| compound | space group | functional | total moment μ_tot [μB per formula unit] |
|---|---|---|---|
| tetragonal Cu₄MgO₅ (copper magnesium oxide) | I4/m, No. 87 | r2SCAN+rVV10 | 0.00 |